Simulation summary

| Compound | Space group | Case | Functional | Remark | Result |
|---|---|---|---|---|---|
| Fe9Co7 | Pm-3m | (110) surface, ending in Fe5Co3 over Fe4Co4 and, on the other side, ending in Fe4Co4 over Fe5Co3 | r²SCAN | - | γ_avg 2.71 J/m²; average of the principal surface stresses (mean of both faces, tension positive) 2.4 N/m |
| monoclinic MgTi2O10P2 | P21/c | T = 300 K | r²SCAN | - | phonon thermal conductivity 5.7 W m-1 K-1; isotopically pure lattice thermal conductivity 5.7 W m-1 K-1; lattice thermal conductivity at a crystallite size of 100 nm 4.2 W m-1 K-1; phonon thermal diffusivity 2.4 mm²/s; ρc_v 2.35 MJ/(m³ K); heat-capacity-weighted anharmonic phonon linewidth as a percentage of frequency 1.7 |
| tetragonal Pt2Co | I4/mmm | biaxially strained by +1% in the (001) plane | DFT-LDA | - | DOS within ~0.2 eV of EF 1.031 states/eV per atom; average Fermi velocity 4.033 10⁵ m/s; spin polarisation of the electronic states near the Fermi level -38.14 %; largest single-site spin moment (m_max) 1.901 μ_B |
| orthorhombic Zn8Cu2Pd | Imm2 | - | r²SCAN | - | plasma energy 6.67 eV; RMS Fermi velocity 9.51 ×10⁵ m/s; ρλ 11.2 ×10⁻¹⁶ Ω m²; minimum plasma energy ħω_p 5.37 eV; Drude plasma energy (maximum over directions) 7.46 eV; ρ × λ (best axis) 9.38 ×10⁻¹⁶ Ω m² |
| hexagonal GaAgSc | P63/mmc | - | r²SCAN | - | wavelength at the reflectance minimum 470 nm; reflectance at the dip minimum 40 % |
| FrRu2O8 | R-3m | - | r²SCAN | - | ruthenium 4d density of states at the Fermi energy per eV per ruthenium atom 1.32; oxygen 2p density of states at the Fermi energy per eV per oxygen atom 0.55 |
| hexagonal zinc telluride (ZnTe) | P6422 | Ge incorporated on the Zn sublattice (GeZn), substituted fraction x = 1/12 | HSE | doubtful: it includes the strain energy of another functional's geometry | substitution energy E_sub 1.60 eV |
| orthorhombic C14H16O2Pd | C2221 | - | r2SCAN+rVV10 | - | electron mass parallel to the c-axis 4.1 m0; electron mass parallel to the b-axis 9.0 m0; effective electron mass in the a direction 32 m0 |
| Sr2Bi3 | Immm | - | r2SCAN+rVV10 | - | modulus of rigidity (G) 19.4 GPa; Young's modulus E 50.1 GPa; Poisson's ratio (μ) 0.29; density 7.60 g/cc; modulus of hydrostatic compression 39.3 GPa; universal anisotropy factor AU 1.0 |
| tetragonal Bi4PdRh3Sr2 | P-4m2 | - | r2SCAN+rVV10 | - | worst-axis resistivity scaling figure of merit ρ0 × λ 38.7 ×10⁻¹⁶ Ω m² |
| rhombohedral Ga5B2P4Sb3 | R3m | - | DFT-LDA | - | DOS within ~0.4 eV of EF 0.088 states/eV per atom |
| Cs2ReBr6 | Fm-3m | - | r2SCAN+rVV10 | - | size of the spin moment per rhenium atom with spin-orbit interaction included 1.93 μ_B |